DFT results

FrBrF₄ in Immm; r²SCAN+SOC; valence spin splitting: 0.00 meV; valence spin splitting coefficient α: 0.00 eV Å; conduction spin splitting: 0.00 meV; conduction spin splitting coefficient α: 0.00 eV Å
FeAs₄ in C222₁; r²SCAN+SOC; valence spin splitting: 16 meV; conduction spin splitting: 30 meV
KSrAs in Pnma; r²SCAN+SOC; valence spin splitting: 0.00 meV; valence spin splitting coefficient α: 0.00 eV Å; conduction spin splitting: 0.00 meV; conduction spin splitting coefficient α: 0.00 eV Å
C₈H₈BF₂LiN₂O₄ in P2₁/m; r²SCAN+SOC; valence spin splitting: 0.00 meV; valence spin splitting coefficient α: 0.00 eV Å; conduction spin splitting: 0.00 meV; conduction spin splitting coefficient α: 0.00 eV Å
K₂SnP₂ in Ibam; r²SCAN+SOC; valence spin splitting: 0.00 meV; valence spin splitting coefficient α: 0.00 eV Å; conduction spin splitting: 0.00 meV; conduction spin splitting coefficient α: 0.00 eV Å
C₂₀H₁₅NO in P1̄; r²SCAN+SOC; valence spin splitting: 0.00 meV; valence spin splitting coefficient α: 0.00 eV Å; conduction spin splitting: 0.00 meV; conduction spin splitting coefficient α: 0.00 eV Å
C₂₂H₂₈Cl₆O₂Sn₂ in P1̄; r²SCAN+SOC; valence spin splitting: 0.00 meV; valence spin splitting coefficient α: 0.00 eV Å; conduction spin splitting: 0.00 meV; conduction spin splitting coefficient α: 0.00 eV Å
Rb₂BaNb₂O₇ in C2/m; r²SCAN+SOC; valence spin splitting: 0.00 meV; valence spin splitting coefficient α: 0.00 eV Å; conduction spin splitting: 0.00 meV; conduction spin splitting coefficient α: 0.00 eV Å